Computed values

- Rb2TeCl4F2 [C2/m]: r2SCAN+rVV10 atomic volume 25 Å³ per atom